Simulation summary

HfS<sub>3</sub> [P2<sub>1</sub>/m, #11], point defect P<sub>S</sub>, 2e site (0.03, 0.25, 0.83) by HSE06 -> (+3/+2) charge transition level above the VBM 0.37 eV, (+3/+2) charge transition level below the CBM 1.61 eV, (+2/+1) charge transition level above the VBM 0.39 eV, (+2/+1) charge transition level below the CBM 1.58 eV, (+1/0) charge transition level above the VBM 1.15 eV, (+1/0) charge transition level below the CBM 0.82 eV
Ag4HgGe2S7 [Cc], interstitial H by HSE06 (remark: further charges may be stable) -> (+1/−1) charge transition level above the VBM 1.58 eV, (+1/−1) charge transition level below the CBM 0.05 eV
Cd<sub>4</sub>TeSe<sub>3</sub> [Pmm2, #25], point defect Li<sub>Cd</sub>, 1b position, fractional coordinates 0, 0.5, 0.04 by r2SCAN+rVV10 with HSE06 band edges -> (0/−1) charge transition level above the VBM 0.05 eV, (0/−1) charge transition level below the CBM 1.23 eV
Hf<sub>3</sub>N<sub>4</sub> [C2/m, #12], point defect Co<sub>Hf</sub>, Wyckoff 4i, at 0.23 0 0.73 in direct coordinates by HSE06 (remark: further charges may be stable) -> (+3/+2) charge transition level above the VBM 0.55 eV, (+3/+2) charge transition level below the CBM 1.34 eV, (+2/−1) charge transition level above the VBM 0.73 eV, (+2/−1) charge transition level below the CBM 1.16 eV, (−1/−2) charge transition level above the VBM 0.93 eV, (−1/−2) charge transition level below the CBM 0.95 eV